| formula | symmetry | theory | unit cell volume (hexagonal axes) [Å³] | number of formula units Z |
|---|---|---|---|---|
| rhombohedral strontium zirconate | No. 160 | SevenNet-l3i5+D3(BJ) (machine-learned potential) | 219.2 | 3 |